{"formula": "NiSiO3", "sg": "C2/c, monoclinic", "case": "at 600 K", "xc": "r2SCAN+U", "frequency at 50% cumulative lattice thermal conductivity [cm^-1]": 89, "frequency at 90% cumulative lattice thermal conductivity [cm^-1]": 421}
{"formula": "Ga4SnSb2Te", "sg": "I-42m, tetragonal", "case": "at 600 K", "xc": "r2SCAN+rVV10", "frequency at 50% cumulative lattice thermal conductivity [cm^-1]": 33, "frequency at 90% cumulative lattice thermal conductivity [cm^-1]": 85}
{"formula": "Yb4OCl6", "sg": "P63mc, hexagonal", "case": "at 300 K", "xc": "r2SCAN", "frequency at 50% cumulative lattice thermal conductivity [cm^-1]": 22, "frequency at 90% cumulative lattice thermal conductivity [cm^-1]": 158}
{"formula": "Ag2MnSnTe4", "sg": "I-42m, tetragonal", "case": "at 300 K", "xc": "r2SCAN+rVV10", "frequency at 50% cumulative lattice thermal conductivity [cm^-1]": 21, "frequency at 90% cumulative lattice thermal conductivity [cm^-1]": 68}
{"formula": "Mg6CoMnO8", "sg": "P4/mmm, tetragonal", "case": "at 300 K", "xc": "r2SCAN+U", "frequency at 50% cumulative lattice thermal conductivity [cm^-1]": 96, "frequency at 90% cumulative lattice thermal conductivity [cm^-1]": 305}
{"formula": "La2CuRhO6", "sg": "R-3, rhombohedral", "case": "at 300 K", "xc": "r2SCAN", "frequency at 50% cumulative lattice thermal conductivity [cm^-1]": 53, "frequency at 90% cumulative lattice thermal conductivity [cm^-1]": 247}
{"formula": "SrScSi4N7", "sg": "P63mc", "case": "at 600 K", "xc": "r2SCAN", "frequency at 50% cumulative lattice thermal conductivity [cm^-1]": 98, "frequency at 90% cumulative lattice thermal conductivity [cm^-1]": 417}
{"formula": "FePt3O8", "sg": "P63mc, hexagonal", "case": "at 300 K", "xc": "r2SCAN", "frequency at 50% cumulative lattice thermal conductivity [cm^-1]": 56, "frequency at 90% cumulative lattice thermal conductivity [cm^-1]": 136}
{"formula": "BaSrMn2O5", "sg": "P4/mmm, tetragonal", "case": "at 600 K", "xc": "r2SCAN+U", "frequency at 50% cumulative lattice thermal conductivity [cm^-1]": 70, "frequency at 90% cumulative lattice thermal conductivity [cm^-1]": 277}
{"formula": "Na3RhCl6", "sg": "P-31c", "case": "at 300 K", "xc": "r2SCAN", "frequency at 50% cumulative lattice thermal conductivity [cm^-1]": 29, "frequency at 90% cumulative lattice thermal conductivity [cm^-1]": 115}
{"formula": "LaY3O6", "sg": "Ia-3, cubic", "case": "at 600 K", "xc": "r2SCAN", "frequency at 50% cumulative lattice thermal conductivity [cm^-1]": 51, "frequency at 90% cumulative lattice thermal conductivity [cm^-1]": 136}
{"formula": "Fe3Al2Si3", "sg": "P-1, triclinic", "case": "at 300 K", "xc": "r2SCAN", "frequency at 50% cumulative lattice thermal conductivity [cm^-1]": 96, "frequency at 90% cumulative lattice thermal conductivity [cm^-1]": 252}
{"formula": "ordered Hg0.5Zn0.5Te", "sg": "P-4m2, tetragonal", "case": "at 300 K", "xc": "r2SCAN+rVV10", "frequency at 50% cumulative lattice thermal conductivity [cm^-1]": 33, "frequency at 90% cumulative lattice thermal conductivity [cm^-1]": 78}
{"formula": "TeSe2", "sg": "C2, monoclinic", "case": "at 600 K", "xc": "r2SCAN+rVV10", "frequency at 50% cumulative lattice thermal conductivity [cm^-1]": 35, "frequency at 90% cumulative lattice thermal conductivity [cm^-1]": 66}
{"formula": "Y2MnS4", "sg": "Fd-3m, cubic", "case": "at 300 K", "xc": "r2SCAN", "frequency at 50% cumulative lattice thermal conductivity [cm^-1]": 34, "frequency at 90% cumulative lattice thermal conductivity [cm^-1]": 97}
{"formula": "LiLaS2", "sg": "P21/c, monoclinic", "case": "at 300 K", "xc": "r2SCAN", "frequency at 50% cumulative lattice thermal conductivity [cm^-1]": 41, "frequency at 90% cumulative lattice thermal conductivity [cm^-1]": 88}
{"formula": "alpha-Y2Si2O7", "sg": "P-1, triclinic", "case": "at 300 K", "xc": "r2SCAN", "frequency at 50% cumulative lattice thermal conductivity [cm^-1]": 76, "frequency at 90% cumulative lattice thermal conductivity [cm^-1]": 221}
{"formula": "BaSrZn2O2Se2", "sg": "P3m1, trigonal", "case": "at 300 K", "xc": "r2SCAN", "frequency at 50% cumulative lattice thermal conductivity [cm^-1]": 55, "frequency at 90% cumulative lattice thermal conductivity [cm^-1]": 135}
{"formula": "Zn4MnO5", "sg": "P3m1, trigonal", "case": "at 300 K", "xc": "r2SCAN+U", "frequency at 50% cumulative lattice thermal conductivity [cm^-1]": 78, "frequency at 90% cumulative lattice thermal conductivity [cm^-1]": 159}
{"formula": "SrMgVF6", "sg": "P-31c, trigonal", "case": "at 300 K", "xc": "r2SCAN+U", "frequency at 50% cumulative lattice thermal conductivity [cm^-1]": 56, "frequency at 90% cumulative lattice thermal conductivity [cm^-1]": 136}
{"formula": "CoAuS2", "sg": "P63/mmc, hexagonal", "case": "at 600 K", "xc": "r2SCAN", "frequency at 50% cumulative lattice thermal conductivity [cm^-1]": 103, "frequency at 90% cumulative lattice thermal conductivity [cm^-1]": 233}
{"formula": "Na2AuSb", "sg": "Cmcm, orthorhombic", "case": "at 300 K", "xc": "r2SCAN+rVV10", "frequency at 50% cumulative lattice thermal conductivity [cm^-1]": 25, "frequency at 90% cumulative lattice thermal conductivity [cm^-1]": 119}
{"formula": "CdZnSeS", "sg": "P3m1, trigonal", "case": "at 300 K", "xc": "r2SCAN", "frequency at 50% cumulative lattice thermal conductivity [cm^-1]": 40, "frequency at 90% cumulative lattice thermal conductivity [cm^-1]": 83}
{"formula": "ReGaSi", "sg": "P4/nmm", "case": "at 600 K", "xc": "r2SCAN", "frequency at 50% cumulative lattice thermal conductivity [cm^-1]": 104, "frequency at 90% cumulative lattice thermal conductivity [cm^-1]": 195}